r²SCAN+rVV10 gives quaternary Heusler CrFeCoGe (+1.6% biaxial strain in the (001) plane, other dimensions held) a mean Fermi velocity ⟨v_F⟩ of 1.831 10⁵ m/s, a degree of spin polarisation around E_F of 94.54 %, a maximum site-projected spin moment of 2.173 μ_B, an orbital magnetic moment of the most magnetic element of -0.012 μ_B and a ΔE vs. the undeformed cell of 7.718 meV atom⁻¹.
LDA predicts that Ag2ScGe (P4/mmm) (remark: doubtful) has a mean Fermi velocity ⟨v_F⟩ of 4.996 10⁵ m/s.
SG4 predicts that hexagonal close-packed titanium has a mean Fermi velocity ⟨v_F⟩ of 2.568 10⁵ m/s.
HSEsol gives Ca2AgCd (P4/mmm) (remark: doubtful) a mean Fermi velocity ⟨v_F⟩ of 6.836 10⁵ m/s.